DFT results

With r²SCAN+SOC, we obtain for n-type conduction in CsCu3O2 (P-3m1) a Seebeck coefficient at 900 K (doping 1e+18 per cm³) of -733 μV/K, a Seebeck coefficient at 900 K (doping 1e+19 per cm³) of -535 μV/K, a Seebeck coefficient at 900 K (doping 1e+20 per cm³) of -339 μV/K and a Seebeck coefficient at 900 K (doping 1e+21 per cm³) of -154 μV/K.